Calculated properties

Sc6Rh7Al16 (Fm-3m)
functional: r²SCAN
V$_{zz}$ at the Sc nucleus: 4.80 ×10²¹ V/m²
EFG asymmetry (Sc): 0.00
magnitude of the Sc quadrupole coupling constant: 25.6 MHz
frequency of the uppermost Sc NQR line: 5.48 MHz

BaSrBiSbO$_{6}$ (R3, no. 146)
functional: HSE
calculated E$_{g}$ (direct): 3.96 eV